{"formula": "ErCoSi", "sg": "Pnma", "xc": "r2SCAN", "remark": "The state that began with all its spins parallel has moments of quite other sizes, and lies 27 meV per spin above this order in r2SCAN, which is far less than in the model. So its spins don't follow the model, and none of these values can be relied on", "Néel temperature excluding 4f moments [K]": 203, "mean-field ordering temperature excluding 4f moments [K]": 280, "Weiss constant θ without 4f-electron moments [K]": -193, "magnon bandwidth W [meV]": 364, "spin-wave velocity along the fastest direction [km s⁻¹]": 83}